Computed values

Calculations on Ti$_3$C$_2$Ge MAX phase with AM05 yield a unit cell volume of 144.0 Å³ and a number of atoms in the cell of 12. With PET-OMat-S (machine-learned potential), we obtain for Lu$_3$Pt$_2$NiBi$_3$ intermetallic in Imm2, orthorhombic a unit cell volume of 428.0 Å³ and a number of atoms in the cell of 18. With DFT-r2SCAN, we obtain for calcium zirconium oxide (Ca$_2$Zr$_7$O$_{16}$) in R-3, rhombohedral a unit cell volume (hexagonal axes, Z = 3) of 930.8 Å³. With PET-MAD-S 1.6 (machine-learned potential), we obtain for cadmium zinc sulfide (Cd$_3$ZnS$_4$) in P-43m, cubic a cell volume V of 190.1 Å³, a number of formula units Z of 1 and a volume per atom of 23.76 Å³. Calculations on PbLaO$_2$Cl in I4mm, tetragonal with DFT-r2SCAN yield a cell volume of 210.6 Å³, a number of formula units Z of 2 and a volume per atom of 21.06 Å³. With DFT-PBEsol, we obtain for FePd$_2$Cu intermetallic in I4/mmm, tetragonal a cell volume of 105.3 Å³ and a number of atoms in the cell of 8. With DFT-r2SCAN, we obtain for lanthanum copper silicide (LaCuSi) in P6$_3$/mmc, hexagonal a unit cell volume of 129.1 Å³ and a number of atoms in the cell of 6. With DFT-HSE06, we obtain for Na2Ga2GeS6 in Fdd2 a volume of the conventional unit cell (88 atoms) of 2123 Å³ and a volume per atom of 24.13 Å³.